First-principles data

orthorhombic NbZr$_3$CN$_3$ in Pmm2
functional: MS1
unit-cell volume (Z = 1): 95.35 Å³

cubic Pd$_6$Mg$_2$B in Fm-3m
functional: MACE-MPA-0 (machine-learned potential)
volume of the unit cell: 539.9 Å³
number of formula units Z: 4

cubic FePd$_7$ in Fm-3m
functional: BEEF-vdW
volume of the conventional unit cell (32 atoms): 494.0 Å³

triclinic CdHg$_5$S$_2$Se$_4$ in P1
functional: PBEsol
volume of the conventional unit cell (Z = 1): 330.0 Å³
volume per atom: 27.50 Å³

ThSbTe in Immm
functional: PBE
cell volume V (Z = 4): 388.7 Å³
volume per atom: 32.39 Å³

K3Sr2P in R-3m
functional: r²SCAN
unit cell volume (hexagonal axes): 1027 Å³
number of atoms in the cell: 18

tetragonal Ag$_3$InGa$_2$Se$_6$ in I-4
functional: r²SCAN
volume of the conventional unit cell: 1244 Å³
number of formula units Z: 4

Ti4V2C3S3 in C2/c
functional: r²SCAN
cell volume (Z = 4): 578.9 Å³

rhombohedral NaLiNb$_2$N$_4$ in R-3m
functional: r²SCAN
volume of the conventional unit cell (hexagonal axes): 267.6 Å³
number of formula units Z: 3

ScMnRh2 in P4/mmm
functional: PET-OMat-S (machine-learned potential)
volume of the conventional unit cell: 61.31 Å³
number of formula units Z: 1
volume per atom: 15.33 Å³

orthorhombic Y$_6$GaAl$_2$ in Immm
functional: r²SCAN
volume of the conventional unit cell (Z = 4): 995.4 Å³
volume per atom: 27.65 Å³

tetragonal Ti$_2$Ru$_4$GeSi in P4/mmm
functional: r²SCAN
cell volume: 108.0 Å³
number of formula units Z: 1

cubic CdSn in Pm-3m
functional: PBEsol
unit cell volume: 48.75 Å³
number of atoms in the cell: 2
volume per atom: 24.37 Å³

tetragonal Pt$_2$Zn$_2$SnSb in P-4m2
functional: r2SCAN+rVV10
unit cell volume: 116.3 Å³
number of formula units Z: 1

tetragonal Ti$_2$Mo$_2$CN in I-4m2
functional: r²SCAN
unit-cell volume (Z = 2): 151.7 Å³

half-Heusler LiMgBi
functional: HSEsol
conventional cell volume (12 atoms): 304.2 Å³

CoNi3Sb4 in Pmma
functional: r²SCAN
volume of the unit cell (16 atoms): 272.2 Å³

monoclinic Ca$_2$NiC$_2$ in C2/c
functional: r²SCAN
unit cell volume (20 atoms): 341.4 Å³

trigonal HgZnSe$_2$ in P3m1
functional: Stillinger-Weber (force field)
volume of the conventional unit cell: 404.5 Å³
number of formula units Z: 4

Sn3SO6 in Cmcm
functional: LDA
cell volume V (Z = 4): 650.1 Å³

cubic LiPtBi in F-43m
functional: PBEsol
conventional cell volume (12 atoms): 250.4 Å³

hexagonal CaSn$_3$O$_4$ in P-62c
functional: r²SCAN
cell volume V (16 atoms): 275.5 Å³

Co2RhNiAgAl5 in Amm2
functional: PBEsol
cell volume (Z = 2): 252.9 Å³

Bi2O2Te in I4/mmm
functional: PBEsol
volume of the unit cell (Z = 2): 198.7 Å³
volume per atom: 19.87 Å³

CdSnCuO3 in Pmm2
functional: r²SCAN
unit-cell volume (12 atoms): 212.3 Å³
volume per atom: 17.70 Å³

tetragonal K$_2$MnCl$_2$F$_2$ in I4/mmm
functional: r2SCAN+U
unit cell volume: 288.1 Å³
number of formula units Z: 2

Ba3Pd3Zn3AlSi2 in Cm
functional: r²SCAN
unit-cell volume (Z = 2): 573.2 Å³

triclinic Si$_5$As$_6$O$_{25}$ in P1
functional: r²SCAN
cell volume V (36 atoms): 478.1 Å³

tetragonal Co$_2$HfSnO$_6$ in I4$_1$22
functional: r2SCAN+U+rVV10
unit cell volume: 1874 Å³
number of atoms in the cell: 160
volume per atom: 11.71 Å³

tetragonal BaZrN$_2$ in I-42d
functional: PBEsol
cell volume V: 301.7 Å³
number of formula units Z: 4

tetragonal La$_2$IrPd$_3$Ga$_4$ in P-4m2
functional: r²SCAN
unit cell volume: 193.4 Å³
number of atoms in the cell: 10

tetragonal LaPdGeN in P4/nmm
functional: r2SCAN+SOC
volume of the conventional unit cell: 140.5 Å³
number of atoms in the cell: 8